Calculated properties

Formula, Space group, Method, Remark, Result
CsRbAgSb, No. 11, SevenNet-0+D3(BJ) (machine-learned potential), doubtful: it relaxed to a cell whose proportions differ from the given one's by over 8%, cell volume V 307.2 Å³; number of formula units Z 2
ordered In2S1.5Te1.5, No. 12, PBE+D3(BJ), -, conventional cell volume 540.7 Å³; number of atoms in the cell 20
Zr2CuSb3, No. 115, r²SCAN, -, unit cell volume (Z = 1) 133.1 Å³; volume per atom 22.18 Å³
sodium orthoantimonate (Na3SbO4), No. 217, PBEsol, -, cell volume V 216.4 Å³; number of atoms in the cell 16